| Compound | Space group | Method | Remark | Result |
|---|---|---|---|---|
| orthorhombic CdSb₂ | Pna2₁, #33 | DFT-r2SCAN | signs depend on the cell's orientation | second-harmonic coefficient (d33) -70.1 pm/V; second-harmonic coefficient (d32) -68.7 pm/V; second-harmonic coefficient (d31) 59.8 pm/V |
| orthorhombic ammonium beryllium phosphate | Pna2₁, #33 | DFT-r2SCAN | signs depend on the cell's orientation | second-harmonic coefficient (d32) 0.40 pm/V; second-harmonic coefficient (d33) -0.26 pm/V; second-harmonic coefficient (d31) 0.22 pm/V |
| hexagonal CA6 | P6₃mc, #186 | DFT-r2SCAN | signs depend on the cell's orientation | second-harmonic coefficient (d31) 0.10 pm/V; second-harmonic coefficient (d33) -0.06 pm/V |
| trigonal TiBaTeO₆ | P312, #149 | DFT-r2SCAN | signs depend on the cell's orientation | second-harmonic coefficient (d22) 3.71 pm/V |